Compound  Symmetry  Theory  Remark  Result
Cs5AuBr4  #139  DFT-PBEsol  -  unit-cell volume 925.6 Å³; number of atoms in the cell 20
Hf2ZrRhAu2Al3  Amm2  DFT (r2SCAN)  -  unit-cell volume (Z = 2) 320.7 Å³; volume per atom 17.81 Å³
TiTaCN  #160  DFT (r2SCAN)  -  unit-cell volume (hexagonal axes) 125.3 Å³; number of atoms in the cell 12
Ba4AlGa3Si4H4  #156  DFT-PBEsol  -  unit-cell volume 319.9 Å³; number of atoms in the cell 16
Mn4As2HBr  #115  DFT (r2SCAN)  -  unit-cell volume (8 atoms) 161.0 Å³
La2Cu2AlInGa4  Pmm2  MACE-MPA-0 (machine-learned potential)  -  unit-cell volume 203.4 Å³; number of formula units Z 1
cubic zinc nitride  -  hybrid DFT (HSE06)  -  unit-cell volume (Z = 16) 924.8 Å³
CuBSeS  #81  DFT (r2SCAN)  -  unit-cell volume (16 atoms) 247.0 Å³; volume per atom 15.44 Å³
Ag2CuO(SeO3)  P21/m  r2SCAN+rVV10  -  unit-cell volume 438.1 Å³; number of atoms in the cell 32; volume per atom 13.69 Å³
α-lithium iodate  -  optB88-vdW  -  unit-cell volume (10 atoms) 133.1 Å³
Ca2GeTe3  Immm  hybrid DFT (HSE06)  -  unit-cell volume (Z = 2) 368.3 Å³
VAu2  #63  r2SCANh  -  unit-cell volume (Z = 4) 201.5 Å³; volume per atom 16.79 Å³
V4C2N  #11  DFT (r2SCAN)  -  unit-cell volume (14 atoms) 137.1 Å³
Hf2CoRh  P4/mmm  PET-OMat-S (machine-learned potential)  -  unit-cell volume 66.17 Å³; number of formula units Z 1
AsGa2AlN4  #115  DFT (LDA)  -  unit-cell volume 94.12 Å³; number of atoms in the cell 8
tetragonal Mo5Si3  I4/mcm  PET-OMat-S (machine-learned potential)  -  unit-cell volume 460.6 Å³; number of atoms in the cell 32
Th3P4 (thorium(IV) phosphide)  #166  optB86b-vdW  doubtful: it relaxed to a cell whose proportions differ from the given one's by over 8%  unit-cell volume (hexagonal axes) 533.3 Å³; number of atoms in the cell 21
B1 aluminum nitride  -  revTPSS  -  unit-cell volume (Z = 4) 66.71 Å³
LiGaSe2 (lithium gallium selenide)  #8  DFT-PBEsol  -  unit-cell volume (8 atoms) 185.0 Å³
CsCdInP2  #12  r2SCAN+SOC  -  unit-cell volume (20 atoms) 619.4 Å³
BaSr3F8  #221  PET-OMAD-S (machine-learned potential)  -  unit-cell volume (12 atoms) 201.3 Å³
K2AgAuS2  #187  r2SCAN+D3(BJ)-ATM  -  unit-cell volume 145.4 Å³; number of formula units Z 1
KAuS2  #127  hybrid DFT (HSE06)  -  unit-cell volume 203.8 Å³; number of formula units Z 2; volume per atom 25.47 Å³
ZrGa2Si  #63  DFT (r2SCAN)  -  unit-cell volume 282.7 Å³; number of atoms in the cell 16